Computed values

Task: estimate the optB86b-vdW result for Ga7SbP8Se32 (I222).
Answer: unit cell volume (Z = 2) 2663 Å³

Q: What does HSE06 give for orthorhombic Na₂ZnSi₂O₆ (#43)?
A: The unit cell volume is 1145 Å³ and the number of atoms in the cell is 88.